VASP (HSE06 single points, Freysoldt) gives threefold F beside two Sc in HfO2, 2.3 nm on 1 nm of SiO2 with a dipole of +0.2 V an Eb of 0.888 eV, a log10 ΔVT [mV] of -1.33, a common logarithm of the gate leakage in amperes per square centimeter of -2.59 and a log₁₀ of the random telegraph noise (RTN) in µV of 2.01.